Computed values

Crystal  Space group  Case  Functional  Result
cubic NiCo7Si16  Fm-3m  -  r2SCAN  mean on site force constant (Co) 251 N/m; mean on site force constant (Ni) 212 N/m; mean on site force constant (Si) 178 N/m
orthorhombic PdO2  Pnnm  -  rev-vdW-DF2  volume 10.6 Å³ per atom
tetragonal In2Pt9Mn  P4/mmm  -  r2SCAN  field gradient Vzz (Mn) -0.39 ×10²¹ V/m²; field gradient's asymmetry (Mn) 0.00; quadrupole coupling size (Mn) 3.07 MHz; highest NQR line (Mn) 0.922 MHz; field gradient Vzz (In) 0.59 ×10²¹ V/m²; field gradient's asymmetry (In) 0.00
orthorhombic Al4Ga7AgTi4  Pmmm  (001) surface  RPBE  adsorption energy of H by RPBE -0.27 eV